cubic Zr2ReRh (111) [Fm-3m] by r2SCAN+rVV10 -> surface energy 2.72 J/m2
Ga2AlPAs2 [P3m1], (11-20) surface, 4.0 Å film by PBE (remark: doubtful: it includes the strain energy of another functional's geometry) -> surface energy 0.51 J/m2
C11b molybdenum disilicide (001), 11.7 Å film by SevenNet-l3i5 (machine-learned potential) -> surface energy 1.68 J/m2
tetragonal KIr2BeB (001) [I4mm], another cut by r2SCAN -> surface energy 0.68 J/m2
inverse perovskite lithium barium fluoride (110), another cut by r2SCAN+rVV10 (remark: may be polar) -> surface energy 3.02 J/m2
tetragonal LaFe2Ge2 (100) [I4/mmm], 10.2 Å film by PBEsol (remark: doubtful) -> surface energy 2.03 J/m2
monoclinic Li2NiO3 (110) [C2/m], no spin by r2SCAN (remark: may be polar) -> surface energy 1.83 J/m2
α-cristobalite SiO2 [P41212], (001) surface, 8.9 Å film by LAK (remark: doubtful: it includes the strain energy of another functional's geometry) -> surface energy 2.16 J/m2; vs expt.: SiO2 (amorphous): mean surface energy 0.27 J/m² (surface enthalpy)
orthorhombic ordered RhGe0.5Si0.5 (100) [Pmn21], 4.8 Å film by PBE -> surface energy 1.56 J/m2
monoclinic CuInSSe (010) [Cc], 12.1 Å film by PET-OMat-S (machine-learned potential) -> surface energy 0.34 J/m2
rhombohedral Sr2CuO2I (0001) [R-3m] by r2SCAN+rVV10 -> surface energy 0.54 J/m2
tetragonal ordered Hf0.5Zr0.5C (110) [P4/mmm], 7.0 Å film by PBE (remark: doubtful: it includes the strain energy of another functional's geometry) -> surface energy 1.69 J/m2
ScMoRu2 [Fm-3m], (331) surface by r2SCAN+rVV10 -> surface energy 2.41 J/m2
cubic Th4B (100) [Pm-3m] by r2SCAN+rVV10 -> surface energy 1.23 J/m2
CsCl-type RuGa (210) by r2SCAN -> surface energy 2.19 J/m2
Pt2Si [Fm-3m], (100) surface by PBE -> surface energy 1.30 J/m2
Sr3NPo [Pm-3m], (310) surface by r2SCAN+rVV10 -> surface energy 0.43 J/m2
rock-salt nickel hydride (100), no spin by r2SCAN -> surface energy 1.41 J/m2
cubic LaBi (lanthanum bismuthide) [Fm-3m], (100)-oriented surface by r2SCAN+rVV10 -> surface energy 0.64 J/m2
tetragonal SrIr2Al4 (101) [I4/mcm] by r2SCAN -> surface energy 1.43 J/m2
orthorhombic BN (boron nitride) [Fmm2], (010)-oriented surface by r2SCAN+rVV10 -> surface energy 0.20 J/m2
tetragonal scheelite bismuth vanadate (001), 8.7 Å film by LDA+U -> surface energy 0.77 J/m2
cubic BaPt (111) [Pm-3m] by r2SCAN+rVV10 -> surface energy 0.80 J/m2
ε-iron (0001), 21.1 Å film by LDA (remark: doubtful: it includes the strain energy of another functional's geometry) -> surface energy 3.56 J/m2; vs expt.: Fe (phase not stated): mean surface energy 2.1 J/m² (generally measured just below melting point)